{"compound": "YSc2GaN4", "space_group": "P4/mmm", "method": "MACE-MPA-0 (machine-learned potential)", "unit cell volume [Å³]": 97.37, "number of formula units Z": 1}
{"compound": "AlGa3F12", "space_group": "Im-3m", "method": "PET-MAD-S 1.6 (machine-learned potential)", "unit cell volume [Å³]": 411.8, "number of formula units Z": 2, "volume per atom [Å³]": 12.87}
{"compound": "rock-salt InN", "method": "DFT-PBEsol", "unit cell volume [Å³]": 100.5, "number of formula units Z": 4}
{"compound": "Sr4SSe3", "space_group": "Cmmm", "method": "DFT-HSE06", "unit cell volume [Å³]": 479.8, "number of formula units Z": 2}
{"compound": "SrGa2", "space_group": "Imma, orthorhombic", "method": "DFT-PBEsol", "unit cell volume (Z = 4) [Å³]": 272.6}
{"compound": "LuNiAl2", "space_group": "Cmcm, orthorhombic", "method": "MACE-MPA-0 (machine-learned potential)", "unit cell volume (16 atoms) [Å³]": 270.5}
{"compound": "CaSn2Ge2", "space_group": "C2/m, monoclinic", "method": "DFT-r2SCAN", "unit cell volume [Å³]": 263.6, "number of atoms in the cell": 10, "volume per atom [Å³]": 26.36}
{"compound": "Rb2TiCl4Br2", "space_group": "I4/mmm, tetragonal", "method": "DFT-HSE06", "unit cell volume [Å³]": 557.7, "number of formula units Z": 2}
{"compound": "TaCu5Au4", "space_group": "P4/mmm, tetragonal", "method": "DFT-r2SCAN", "unit cell volume (Z = 1) [Å³]": 145.2, "volume per atom [Å³]": 14.52}
{"compound": "Y2InGa2Sb5", "space_group": "I4mm, tetragonal", "method": "OFR2", "unit cell volume [Å³]": 536.6, "number of atoms in the cell": 20}
{"compound": "Ba2Hg2As", "space_group": "R-3m", "method": "DFT-r2SCAN", "unit cell volume (hexagonal axes) [Å³]": 516.0, "number of atoms in the cell": 15}
{"compound": "C15 TaCo2", "space_group": "Fd-3m, cubic", "method": "BLYP", "unit cell volume (24 atoms) [Å³]": 315.4}
{"compound": "TlGaSTe", "space_group": "Fmmm", "method": "DFT-PBEsol", "unit cell volume (32 atoms) [Å³]": 788.8}
{"compound": "CaLa2As2I2", "space_group": "R-3m, rhombohedral", "method": "DFT-PBE", "unit cell volume (hexagonal axes) [Å³]": 774.3, "number of formula units Z": 3, "volume per atom [Å³]": 36.87}
{"compound": "In3Ga3Sb5P", "space_group": "Cm, monoclinic", "method": "PET-OMat-S+D3(BJ) (machine-learned potential)", "unit cell volume (Z = 2) [Å³]": 724.4}
{"compound": "SrAgTeF", "space_group": "P4/nmm, tetragonal", "method": "DFT (LDA)", "unit cell volume (8 atoms) [Å³]": 166.9}
{"compound": "Hf2ZrGeO8", "space_group": "C222", "method": "DFT-PBEsol", "unit cell volume (Z = 2) [Å³]": 313.4}
{"compound": "Hg2AlGa3Se4Te4", "space_group": "C2", "method": "DFT-HSE06", "unit cell volume [Å³]": 827.6, "number of formula units Z": 2}
{"compound": "AuZn8", "space_group": "I4/mmm, tetragonal", "method": "PET-MAD-S 1.6 (machine-learned potential)", "unit cell volume [Å³]": 262.3, "number of formula units Z": 2, "volume per atom [Å³]": 14.57}
{"compound": "α-CsSb", "method": "DFT-r2SCAN", "unit cell volume [Å³]": 773.3, "number of atoms in the cell": 16}
{"compound": "Ca2NiSi3", "space_group": "P-62m, hexagonal", "method": "SevenNet-l3i5 (machine-learned potential)", "unit cell volume (Z = 3) [Å³]": 345.2}
{"compound": "Li2ThI6", "space_group": "P-31c, trigonal", "method": "r²SCAN+rVV10", "unit cell volume [Å³]": 666.5, "number of formula units Z": 2, "volume per atom [Å³]": 37.03}
{"compound": "Ca2AuO2Cl", "space_group": "R-3m", "method": "DFT-r2SCAN", "unit cell volume (hexagonal axes) [Å³]": 339.8, "number of atoms in the cell": 18}
{"compound": "Bi7SbSe12", "space_group": "Pm, monoclinic", "method": "rev-vdW-DF2", "unit cell volume (Z = 1) [Å³]": 564.6, "volume per atom [Å³]": 28.23}